First-principles data

Calculations on tetragonal Ca7Sb3N2 [I4/mmm] with r2SCAN+rVV10 yield an imaginary part of the interband dielectric function at 0.5 eV of 17, an imaginary part of the interband dielectric function at 0.75 eV of 10, an imaginary part of the interband dielectric function at 1 eV of 3.1, an imaginary part of the interband dielectric function at 1.25 eV of 2.6, an imaginary part of the interband dielectric function at 1.5 eV of 0.68 and an imaginary part of the interband dielectric function at 2 eV of 0.26.

With DFT-r2SCAN, we obtain for tetragonal Hf2Ni2Pt [P4/mbm] an imaginary part of the interband dielectric function at 3 eV of 15 and an imaginary part of the interband dielectric function at 5 eV of 9.8.

Calculations on orthorhombic CaCu3Al5 [Cmcm] with DFT-r2SCAN yield an imaginary part of the interband dielectric function at 0.5 eV of 60, an imaginary part of the interband dielectric function at 0.75 eV of 44, an imaginary part of the interband dielectric function at 1 eV of 43, an imaginary part of the interband dielectric function at 1.25 eV of 34, an imaginary part of the interband dielectric function at 1.5 eV of 28 and an imaginary part of the interband dielectric function at 2 eV of 26.

With DFT-r2SCAN, we obtain for tetragonal Mg5PdIn2 [I4/mmm] an imaginary part of the interband dielectric function at 0.5 eV of 91, an imaginary part of the interband dielectric function at 0.75 eV of 68, an imaginary part of the interband dielectric function at 1 eV of 34, an imaginary part of the interband dielectric function at 1.25 eV of 27, an imaginary part of the interband dielectric function at 1.5 eV of 32 and an imaginary part of the interband dielectric function at 2 eV of 17.

With r2SCAN+U, we obtain for CaYNiO4 [I4mm] an imaginary part of the interband dielectric function at 0.5 eV of 3.7, an imaginary part of the interband dielectric function at 0.75 eV of 3.9, an imaginary part of the interband dielectric function at 1 eV of 3.7, an imaginary part of the interband dielectric function at 1.25 eV of 4.0, an imaginary part of the interband dielectric function at 1.5 eV of 5.4 and an imaginary part of the interband dielectric function at 2 eV of 1.6.

With DFT-r2SCAN, we obtain for Mg3Al [I4/mmm] an imaginary part of the interband dielectric function at 3 eV of 4.2 and an imaginary part of the interband dielectric function at 5 eV of 0.83.

Calculations on hexagonal TiRuAs [P-62m] with DFT-r2SCAN yield an imaginary part of the interband dielectric function at 0.5 eV of 54, an imaginary part of the interband dielectric function at 0.75 eV of 37, an imaginary part of the interband dielectric function at 1 eV of 29, an imaginary part of the interband dielectric function at 1.25 eV of 28, an imaginary part of the interband dielectric function at 1.5 eV of 27 and an imaginary part of the interband dielectric function at 2 eV of 28.

With DFT-r2SCAN, we obtain for Fe3Ge2 [P-6m2] an imaginary part of the interband dielectric function at 0.5 eV of 34, an imaginary part of the interband dielectric function at 0.75 eV of 26, an imaginary part of the interband dielectric function at 1 eV of 30, an imaginary part of the interband dielectric function at 1.25 eV of 26, an imaginary part of the interband dielectric function at 1.5 eV of 24 and an imaginary part of the interband dielectric function at 2 eV of 23.

Calculations on hexagonal Au2InSb [P-6m2] with DFT-r2SCAN yield an imaginary part of the interband dielectric function at 0.5 eV of 49, an imaginary part of the interband dielectric function at 0.75 eV of 50, an imaginary part of the interband dielectric function at 1 eV of 33, an imaginary part of the interband dielectric function at 1.25 eV of 33, an imaginary part of the interband dielectric function at 1.5 eV of 35 and an imaginary part of the interband dielectric function at 2 eV of 32.

With DFT-r2SCAN, we obtain for tetragonal Y2NiAu3Al4 [P-4m2] an imaginary part of the interband dielectric function at 3 eV of 8.3 and an imaginary part of the interband dielectric function at 5 eV of 6.9.